DFT results

r2SCAN meta-GGA run on Ca₂InRuO₆ [P2₁/c, monoclinic], temperature: 600 K finished: median free path (heat carriers) = 15 nm, median speed (heat carriers) = 3.4 km/s, median lifetime (heat carriers) = 3.8 ps
r2SCAN+rVV10 run on tetragonal MoO₂(001) deposited on GdSb(100) finished: work of separation = 1.18 J/m², shortest distance across = 2.26 Å, contact potential = 0.424 eV
r2SCAN meta-GGA run on Cs₂BaZn₃F₁₂ [R3̄m, rhombohedral] finished: plasma frequency = 1.07 eV, rms Fermi velocity = 1.76 ×10⁵ m/s, resistivity times mean free path = 78.6 ×10⁻¹⁶ Ω m², lowest plasma frequency = 0.16 eV, highest plasma frequency = 1.31 eV, resistivity times mean free path along best axis = 52.8 ×10⁻¹⁶ Ω m²
r2SCAN meta-GGA run on D019 Ni₃Al finished: reflectance (450 nm) = 59 %, reflectance (550 nm) = 65 %, reflectance (633 nm) = 68 %, reflectance (650 nm) = 69 %
r2SCAN+rVV10 and r2SCAN run on GeSe2 [Fdd2] finished: mean longitudinal polar phonon = 23 meV
r2SCAN meta-GGA run on PtAlO₂ [R3̄m, rhombohedral] finished: bulk modulus = 239 GPa
r2SCAN meta-GGA run on (001) gamma-TiCu surface, top layer Cu, then Ti finished: surface energy = 2.02 J/m²
TASK run on NaC₂N₂Br [C2/m, monoclinic] (remark: doubtful) finished: hole mass (harmonic mean over directions) = 1.845 m_e
r2SCAN meta-GGA run on InGa₄Bi [F4̄3m, cubic] finished: mean Bader basin volume (In) = 24.5 Å³, mean Bader basin volume (Ga) = 19.5 Å³, mean Bader basin volume (Bi) = 29.0 Å³
r2SCAN+rVV10 and r2SCAN run on NiP₂Se₆ [C2, monoclinic] (remark: signs depend on the cell's orientation) finished: piezoelectric stress coefficient (e14) = -0.02 C/m², piezoelectric stress coefficient (e16) = -0.11 C/m², piezoelectric stress coefficient (e21) = -0.10 C/m², piezoelectric stress coefficient (e22) = 0.11 C/m², piezoelectric stress coefficient (e23) = 0.03 C/m², piezoelectric stress coefficient (e25) = -0.02 C/m²
MACE-MPA-0 (machine-learned potential) run on Sc₂Co₂GeSi [P4mm, tetragonal] finished: elastic constant C44 = 54.41 GPa, Poisson's ratio (Hill average) = 0.263, longitudinal speed of sound in a polycrystal = 5.768 km/s, transverse speed of sound in a polycrystal = 3.270 km/s, elastic Debye temperature = 431.1 K
r2SCAN+rVV10 run on P₂O₃ [P2₁, monoclinic] finished: mean Bader basin volume (P) = 13.2 Å³, mean Bader basin volume (O) = 14.5 Å³